Task: estimate the PBEsol+DMFT result for SrCuO2 (P4/mmm) (on the lattice of SrAgO2).
Answer: electronic specific heat coefficient 1.964 mJ/(mol K²)

Task: estimate the PBEsol+DMFT result for triiron boride (Fe3B) (Pnma, no. 62) (+0.5% [001] uniaxial strain).
Answer: electronic specific heat coefficient 44.16 mJ/(mol K²)

Q: What does PBEsol+DMFT give for PdCsH3 (P63/mmc, no. 194)?
A: The electronic specific heat coefficient is 1.000 mJ/(mol K²).

Task: estimate the PBEsol result for B2PAs (I-42d, no. 122).
Answer: absolute entropy at 298.15 K 51.76 J/(mol K)